Simulation summary

formula & space group & method & remark & result \\
\hline
MgZnO$_{2}$ & Cm & r2SCAN & - & unit cell volume 377.8 Å³; number of atoms in the cell 32 \\
Sr$_{8}$Cr$_{7}$O$_{28}$(SeO$_{4}$) & P1 & r2SCAN & - & conventional cell volume 688.8 Å³; number of atoms in the cell 48 \\
Zn$_{7}$Ru(O$_{2}$)$_{8}$ & R$\bar{3}$ & r2SCAN & - & unit cell volume (hexagonal axes) 694.1 Å³; number of formula units Z 3; volume per atom 9.640 Å³ \\
K$_{5}$RbAs$_{2}$ & P3m1 & PET-OMAD-S (machine-learned potential) & - & volume of the unit cell 298.4 Å³; number of formula units Z 1 \\
Ti$_{3}$V$_{3}$C$_{4}$ & P3m1 & HSE06 & - & unit-cell volume (Z = 1) 112.1 Å³ \\
Cr$_{4}$Ir$_{7}$Si$_{6}$ & Im$\bar{3}$m & PBE & - & unit cell volume (34 atoms) 488.2 Å³; volume per atom 14.36 Å³ \\
Tm$_{3}$Sb & P4$_{2}$/n & r2SCAN & - & unit-cell volume 899.8 Å³; number of atoms in the cell 32; volume per atom 28.12 Å³ \\
Hf$_{2}$TaMoNb$_{2}$ & Imma & r2SCAN & - & cell volume (24 atoms) 453.1 Å³ \\
CsCl-type CaPd & - & SCAN & - & unit-cell volume (2 atoms) 42.67 Å³ \\
post-perovskite MgSiO$_{3}$ & - & PBEsol & - & volume of the unit cell 164.9 Å³; number of atoms in the cell 20; volume per atom 8.247 Å³ \\
MgGeO$_{3}$ & P4mm & SevenNet-l3i5+D3(BJ) (machine-learned potential) & - & volume of the unit cell (5 atoms) 57.41 Å³; volume per atom 11.48 Å³ \\
Pb$_{2}$CdSnTe$_{4}$ & Fmmm & PBEsol & doubtful: it relaxed to a cell whose proportions differ from the given one's by over 8% & unit cell volume (Z = 4) 1001 Å³; volume per atom 31.28 Å³ \\